Simulation summary

compound	space group	method	result
GaAlSb₂	P4̄m2	r2SCAN+rVV10	unit-cell volume 230.5 Å³; number of formula units Z 2
Ag₂InF₅	Immm	DFT (LDA)	unit-cell volume 222.3 Å³; number of formula units Z 2
In₆TaVO₈	Pmm2	vdW-DF-C09	unit-cell volume (Z = 1) 298.4 Å³; volume per atom 18.65 Å³
CSi₃	Pmmn	DFT-PBEsol	unit-cell volume 118.1 Å³; number of formula units Z 2
Mo₂W₅	R3̄m	OFR2	unit-cell volume (hexagonal axes, Z = 3) 329.4 Å³
TiPt₂S₂Se₄	Cm	DFT (LDA)	unit-cell volume 349.0 Å³; number of atoms in the cell 18
Zn₃In₂S₆	P3m1	r2SCAN0	unit-cell volume 235.8 Å³; number of atoms in the cell 11
RuNbN	P4/nmm	DFT (LDA)	unit-cell volume (6 atoms) 73.58 Å³